1. Co4Ni7Pt (P-1, no. 2): r2SCAN meta-GGA elastic modulus c44 99.2 GPa, elastic modulus c55 79.2 GPa, elastic modulus c66 128 GPa, elastic modulus c14 0.6 GPa, elastic modulus c15 -35.6 GPa, elastic modulus c16 0.0 GPa
2. I4/mmm NbPd3(112) on R-3 MgPSe3(0001): r²SCAN+rVV10 with HSE06 band edges (remark: this method failed a lab check: a barrier's change between two metals on one substrate) n-type Schottky barrier 1.47 eV, p-type Schottky barrier 1.53 eV
3. Bi6SnSe10 (0001) surface (R-3m, no. 166), terminated by Se over Bi, Se, Bi, Se, Se, Bi, Se and Sn: r²SCAN+rVV10 calculated surface band gap 0.56 eV
4. LiNpClF4 (C2/m): r²SCAN+U hull distance 19 meV atom⁻¹, mass density 4.93 g/cc
5. Ca3Sn2N2 (P21/m): r2SCAN meta-GGA spectral extent of optical hyperbolicity 1.30 eV, average interband dielectric loss factor ε″ over the 800–2500 nm band 3.6
6. C32H22F2N6NiS4 (P-1, no. 2): HSE06 hybrid DFT calculated band-gap energy 2.69 eV
7. Fe2AlO4 spinel (111) surface, terminated by Fe over Al: r2SCAN meta-GGA electron work function 3.02 eV
8. EuCu2Sb2 (P4/nmm, no. 129): r2SCAN meta-GGA ΔHf -0.51 eV/atom